First-principles data

With r²SCAN, we obtain for ReC2 (space group P63/mmc, #194) a lowest zone-center optical phonon frequency (negative if imaginary) of -62.37 cm-1.